{"formula": "vanadium oxide V8O", "sg": "P42/mnm", "xc": "r²SCAN", "phonon-limited resistivity at room temperature along the most conductive direction (r2SCAN, with any spin-orbit correction) [μΩ-cm]": 24.46}
{"formula": "lead titanium oxide Pb2Ti3O8", "sg": "C2/m", "case": "native Ti interstitial (Ti_i), growth conditions giving the lowest defect formation energy", "xc": "r2SCAN+rVV10 with HSE06 band edges", "remark": "further charges may be stable", "formation energy (charge +4, Fermi level at VBM) [eV]": -5.28, "formation energy (charge +3, Fermi level at VBM) [eV]": -3.34}
{"formula": "beta-RbCuC2", "xc": "r2SCAN+D3(BJ)", "theoretical bandgap [eV]": 2.0}
{"formula": "In6 S3 Se2 Te1", "sg": "P3m1", "case": "uniaxial [11-20] strain of -2%", "xc": "PET-OMat-S+D3(BJ) (machine-learned potential)", "elastic strain energy [meV per atom]": 2.115, "axial stress under uniaxial loading (tensile positive) [GPa]": -1.187}
{"formula": "CuAu-ordered GaAlN2", "sg": "P-4m2", "case": "N-on-Ga antisite (NGa)", "xc": "r2SCAN with HSE06 band edges", "(-/2-) thermodynamic transition level below the conduction band edge [eV]": 0.24}
{"formula": "(010)-oriented Ga3 N20 O56 Ru1 surface", "sg": "C2", "xc": "r2SCAN+rVV10", "remark": "may be polar", "γ_surf [J/m^2]": 0.2}
{"formula": "TiMo15", "sg": "Cmmm", "xc": "r²SCAN", "real dielectric function ε1(633 nm)": -0.72, "imaginary dielectric function ε2(633 nm)": 32}
{"formula": "orthorhombic Ba2In2O5", "case": "missing O atom (VO), Wyckoff position 8c at (0.01, 0.75, 0.25), growth conditions giving the defect its lowest formation energy", "xc": "r2SCAN with HSE06 band edges", "remark": "further charges may be stable", "formation energy (charge +2, Fermi level at VBM) [eV]": -2.55, "formation energy (charge +1, Fermi level at VBM) [eV]": -0.81}
{"formula": "I1 O6 Ru1 Sr2", "sg": "P4/nmm", "xc": "r²SCAN", "crystallographic density Dx [g/cc]": 5.23, "energy above the lowest-energy combination of other phases [meV per atom]": 297, "cohesive energy Ec [eV atom⁻¹]": 4.41, "DOS at EF [per eV per atom]": 0.09}
{"formula": "zinc-blende SiGe", "sg": "F-43m", "case": "As on Si's site next to a vacancy of Ge, an ordered alloy", "xc": "HSE06", "remark": "As_Si–v_Ge(-1) can rearrange into a lower defect; v_Ge(-1) can rearrange into a lower defect", "E_bind for EF = Ev + Eg/2 (> 0 is attractive) [eV]": 1.45}
{"formula": "As1 S1 Y1", "sg": "Pnma", "case": "free carriers (electrons)", "xc": "r2SCAN with spin–orbit coupling", "remark": "The undoped crystal's own electrons and holes change the coefficient by 10 μV/K or more up to 10¹⁹ per cm³ at 300 K, up to 10²⁰ at 600 K and up to 10²⁰ at 900 K, and the second set's often at heavier doping and lower temperature too. Those values hang on the gap, and on giving electrons and holes the same relaxation time. r2SCAN usually makes a gap too narrow", "thermopower at 900 K for a doping level of 1e+18 cm⁻³ [μV K⁻¹]": -71, "thermopower at 900 K for a doping level of 1e+19 cm⁻³ [μV K⁻¹]": -91, "thermopower at 900 K for a doping level of 1e+20 cm⁻³ [μV K⁻¹]": -162, "thermopower at 900 K for a doping level of 1e+21 cm⁻³ [μV K⁻¹]": -71}
{"formula": "Hg6 S3 Se2 Te1", "sg": "P31m", "xc": "r²SCAN", "crystallographic density Dx [g/cc]": 7.643, "nearest-neighbor distance averaged over all atoms [Å]": 2.610, "a-axis length [Å]": 7.486, "unit-cell parameter c [Å]": 7.097, "avg. NN distance at the Hg site (4 neighbors) [Å]": 2.655}
{"formula": "FrCrF5", "sg": "Pnma", "xc": "r2SCAN+U", "hull distance [meV per atom]": 0.0, "crystallographic density Dx [g/cc]": 4.92, "DFT+SOC formation energy [eV atom⁻¹]": -2.872}
{"formula": "Cd2ZnSe2S", "sg": "Cmc21", "case": "F on S's site", "xc": "r2SCAN+rVV10 with HSE06 band edges", "FWHM at room temperature of the luminescence from hole capture by a centre of charge -1 [eV]": 0.38}
{"formula": "AgGa2Al intermetallic", "sg": "P3m1", "xc": "r²SCAN", "real dielectric function ε1(633 nm)": -41, "imaginary dielectric function ε2(633 nm)": 22}
{"formula": "F2 Mn1 Se1 Tl1", "sg": "P4/mmm", "xc": "r²SCAN", "Vzz(Se) [×10²¹ V/m²]": -19.0, "electric field gradient asymmetry η at the selenium nucleus": 0.00, "Vzz(F) [×10²¹ V/m²]": 9.34, "electric field gradient asymmetry η at the fluorine nucleus": 0.11}
{"formula": "β-Ga2O3(-201) with a K overlayer", "xc": "r²SCAN", "specific interfacial energy [J/m^2]": -0.41}
{"formula": "francium potassium bromide Fr3KBr4", "sg": "Cmmm", "case": "uniaxial [010] strain of +3%", "xc": "r²SCAN", "electron effective mass [mₑ]": 0.37}
{"formula": "Ce1 O4 Si1", "sg": "I41/amd", "case": "neutral missing Ce atom (VCe), cerium chemical potential at its upper limit", "xc": "r²SCAN", "defect formation energy [eV]": 18.7}
{"formula": "thallium silver mercury fluoride TlAg2HgF8", "sg": "F222", "xc": "r²SCAN", "electron effective mass [mₑ]": 9.90}
{"formula": "Sr2ZnO3", "sg": "Pnma", "case": "at 600 K", "xc": "r²SCAN", "median heat-carrier MFP [nm]": 11, "median group speed of heat-conducting phonon modes [km s⁻¹]": 2.7, "median τph (heat carriers) [ps]": 3.9}
{"formula": "YInTeO6", "sg": "P312", "xc": "r²SCAN", "Pugh's ductility index (B/G)": 2.14, "speed of longitudinal sound waves [km s⁻¹]": 6.36, "transverse acoustic velocity [km s⁻¹]": 3.41, "average acoustic velocity [km s⁻¹]": 3.81, "TD [K]": 480, "minimum lattice thermal conductivity [W m⁻¹ K⁻¹]": 1.3}
{"formula": "MgHgZnSe3", "sg": "P3m1", "case": "-1% biaxial strain in the (11-20) plane", "xc": "AM05", "theoretical bandgap [eV]": 0.3}
{"formula": "hafnium zinc tin antimonide Hf5ZnSnSb2", "sg": "Cmcm", "case": "(011) surface", "xc": "r²SCAN", "workfunction [eV]": 3.9}